First-principles data

tetragonal Hf2Ge(112)/Cu3Au-type VIr3(111) junction by r²SCAN+rVV10 → interface separation energy 4.53 J/m^2, shortest interatomic distance across the interface 2.56 angstrom, ΔΦ (Hf2Ge relative to VIr3) -1.77 eV
I4/mmm In(110) on Fm-3m CaO(100) by r²SCAN+rVV10 (remark: this method failed a lab check: work of separation) → interface separation energy 0.644 J/m^2
hexagonal Tm(10-10)/anosovite-type Ta3N5(110) junction by r²SCAN+rVV10 (remark: this method failed a lab check: work of separation) → interface separation energy 3.86 J/m^2
Pm-3m CoGa(110) on P42/mnm RuIn3(101) by r²SCAN+rVV10 (remark: this method failed a lab check: work of separation) → interface separation energy 2.42 J/m^2